First-principles data

formula  space group  theory  remark  result
Co1 Cr1 O3  R-3, No. 148  HSE  -  calculated minimum direct energy gap 3.84 eV
Tl4Bi2S5  Pnma  HSE  -  calculated minimum direct energy gap 1.48 eV; bandgap calculated with spin–orbit coupling (SOC) 1.08 eV; calculated minimum direct band gap with spin-orbit coupling 1.15 eV
Fe3(PO4)2(OH)3  Pbcn  HSE  -  calculated minimum direct energy gap 3.51 eV
Br4 Pu1 Tl1  C2/m, No. 12  HSE  -  calculated minimum direct energy gap 2.91 eV
Cs2KFeOF5  I4mm  r²SCAN+U  -  calculated minimum direct energy gap 2.06 eV
half-Heusler HfRhSb  F-43m, No. 216  GW (G₀W₀@r²SCAN)  -  calculated minimum direct energy gap 2.05 eV; quasiparticle renormalization factor Z at the VBM 0.78; CBM quasiparticle weight Z 0.76; calculated minimum direct band gap with spin-orbit coupling 2.03 eV
BaSn(AsO4)2  P-3  HSE  -  calculated minimum direct energy gap 5.01 eV; bandgap calculated with spin–orbit coupling (SOC) 4.76 eV; calculated minimum direct band gap with spin-orbit coupling 4.98 eV
Rb3SmDy2S6  C2/m  HSE  4f levels left out  calculated minimum direct energy gap 3.56 eV